First-principles data

Formula & Space group & Functional & Result \\
\hline
Y3Co2Si4 & C2/m & r²SCAN & Y 4d orbital occupancy per atom 2.3; barycentre of the filled part of the Y 4d band referenced to the Fermi energy -2.62 eV; Co 3d orbital occupancy per atom 7.9; barycentre of the filled part of the Co 3d band referenced to the Fermi energy -2.11 eV; Si 3p orbital occupancy per atom 2.9; barycentre of the filled part of the Si 3p band referenced to the Fermi energy -3.15 eV \\
Cd5(BO3)3Cl & Cm & r²SCAN & Cd 4d orbital occupancy per atom 10; DOS-weighted average of E − E_VBM over occupied Cd 4d states -6.55 eV; B 2p orbital occupancy per atom 1.0; DOS-weighted average of E − E_VBM over occupied B 2p states -4.40 eV; O 2p orbital occupancy per atom 5.1; DOS-weighted average of E − E_VBM over occupied O 2p states -2.81 eV \\